{"formula": "BaPt6Ga4", "sg": "P-6m2", "xc": "r2SCAN meta-GGA", "permittivity at 633 nm (ε1)": -2.8, "permittivity at 633 nm (ε2)": 20}
{"formula": "RbCdPdF6", "sg": "Imma", "xc": "HSE06 hybrid DFT", "sizes of the largest moments within atomic spheres (Pd) [μB]": 0.62}
{"formula": "V3CoRu2", "sg": "P4/mmm", "xc": "r2SCAN meta-GGA", "volume [Å³ per atom]": 13.0}
{"formula": "Tl2SnCl2F2", "sg": "I4/mmm", "xc": "r²SCAN+rVV10 shifted to the HSE06 gap", "refractive index at 589 nm (across c)": 2.25, "refractive index at 589 nm (along c)": 2.47}
{"formula": "La3CoAlS7", "sg": "P63", "xc": "r2SCAN meta-GGA", "calculated least direct gap [eV]": 0.85}
{"formula": "Mg2Ag8Sn", "sg": "C2/m", "xc": "r2SCAN meta-GGA", "plasma frequency [eV]": 6.43, "rms Fermi velocity [×10⁵ m/s]": 10.3, "resistivity times mean free path [×10⁻¹⁶ Ω m²]": 12.9, "lowest plasma frequency [eV]": 6.03, "highest plasma frequency [eV]": 6.64, "resistivity times mean free path along best axis [×10⁻¹⁶ Ω m²]": 12.2}
{"formula": "Ca2TaWN5", "sg": "Cmc21", "xc": "r2SCAN meta-GGA", "bulk modulus [GPa]": 62}
{"formula": "RhPt5In2", "sg": "Pbam", "xc": "r2SCAN meta-GGA", "electrons per atom (filled shells, Rh 4d)": 8.3, "band centre from the Fermi level (filled shells, Rh 4d) [eV]": -2.15, "electrons per atom (filled shells, Pt 5d)": 9.0, "band centre from the Fermi level (filled shells, Pt 5d) [eV]": -3.21, "electrons per atom (filled shells, In 5s)": 1.1, "band centre from the Fermi level (filled shells, In 5s) [eV]": -6.45}
{"formula": "SrLa2O4", "sg": "Cmce", "case": "start: r²SCAN, carriers: holes", "xc": "G0W0@r²SCAN", "hole mass by G0W0, in the lightest direction [mₑ]": 1.77, "hole mass by G0W0, in the heaviest direction [mₑ]": 2.08, "assured density-of-states mass of the holes by G0W0 [mₑ]": 1.72, "complexity factor of the holes by G0W0": 0.8, "assured complexity factor of the holes by G0W0": 0.8}
{"formula": "YSc3O6(1 1 0) slab", "sg": "Ia-3", "case": "O termination above ScO, O and 2 Y and, on the other side, ScO termination above O and Sc2O2", "xc": "r2SCAN meta-GGA", "mean surface energy [J/m²]": 1.39, "filled surface states above valence top [eV]": 0.20, "empty surface states below conduction bottom [eV]": 0.13, "mean tensile surface stress averaged over directions [N/m]": 0.6}
{"formula": "Ta2CrFeRu2", "sg": "C2/m", "case": "+3% uniaxial strain along [100]", "xc": "r2SCAN meta-GGA", "remark": "doubtful", "calculated band gap [eV]": 0.00}
{"formula": "CdSiO3", "sg": "I41/a", "xc": "r2SCAN meta-GGA", "energy of formation [eV per atom]": -2.29, "experiment": "CdSiO3 (monoclinic, P21/c): formation enthalpy -1189 kJ/mol (298 K)"}